{"compound": "KTaO₃", "space_group": "R3̄, #148", "expt.": "KTaO3 (Pm-3m): Debye temperature = 311 K (single crystal)", "method": "GGA-PBEsol", "polycrystalline transverse sound velocity [km/s]": 2.438, "elastic-constant Debye temperature TD [K]": 328.1}